Calculated properties

According to rev-vdW-DF2, ottemannite tin sesquisulfide has a unit cell volume (20 atoms) of 473.2 Å³.
At the PBEsol level, Ga$_5$AlB$_2$N$_8$ (space group P3m1) shows a cell volume V of 158.5 Å³ and a number of atoms in the cell of 16.
At the r2SCAN level, ZrTa$_5$Pt$_2$ (space group P$\bar{4}$m2) shows a unit cell volume (Z = 1) of 140.9 Å³ and a volume per atom of 17.61 Å³.
At the MACE-MPA-0 (machine-learned potential) level, Ti$_2$Rh$_2$Co$_2$ZnAl (space group P4mm) shows a volume of the conventional unit cell (8 atoms) of 106.7 Å³ and a volume per atom of 13.34 Å³.
According to HISS, uranium dibismuthide (UBi$_2$) (space group P4/nmm) (remark: not the ground state; doubtful) has a unit-cell volume (Z = 2) of 190.8 Å³.
At the HSE06 level, K$_2$TiF$_4$Cl$_2$ (space group C2/m) shows a cell volume of 364.9 Å³, a number of atoms in the cell of 18 and a volume per atom of 20.27 Å³.
At the BLYP level, CrVO4-type indium vanadate shows a conventional cell volume of 356.8 Å³ and a number of formula units Z of 4.
According to GFN1-xTB (tight binding), ordered Si$_{0.5}$Sn$_{0.5}$ (space group I$\bar{4}$m2) has a unit cell volume (4 atoms) of 75.62 Å³.